Calculated properties

vanadium tungsten oxide (VWO₄) [P2/c, No. 13] by HSEsol → formation energy from the elements -2.4 eV per atom
Li₂MoSiN₄ [I4̄, No. 82] by r2SCAN meta-GGA → formation energy from the elements -0.9 eV per atom
SnHfSSe3 [Pm] by HSE06 hybrid DFT (remark: doubtful: it includes the strain energy of another functional's geometry) → formation energy from the elements -0.9 eV per atom
Ru3Al2Si3 [P-4n2] by r2SCAN+rVV10 → formation energy from the elements -0.6 eV per atom
lead cadmium manganese bromide (PbCdMn₂Br₈) [P2/m, No. 10] by r2SCAN+U+rVV10 → formation energy from the elements -1.1 eV per atom
TlBe2(BO3)F2 [R32] by r2SCAN meta-GGA → formation energy from the elements -2.8 eV per atom
Pb₄Ga₄GeS₁₂ [P4̄2₁c, No. 114] by OFR2 → formation energy from the elements -0.7 eV per atom
barium lutetium sulfide (BaLu₂S₄) [Fd3̄m, No. 227] by r2SCAN meta-GGA → formation energy from the elements -2.3 eV per atom